Q: What does DFT-r2SCAN give for trigonal LaScPd2Ge2 (P-3m1, #164)?
A: The nearest neighbours (Pd–Ge) is 2.55 Å, the nearest neighbours (Sc–Pd) is 2.84 Å and the nearest neighbours (La–Ge) is 3.25 Å.

Q: What does DFT-r2SCAN give for orthorhombic Ag2Au6Ga (Immm, #71)?
A: The nearest neighbours (Au–Ga) is 2.60 Å and the nearest neighbours (Ag–Au) is 2.81 Å.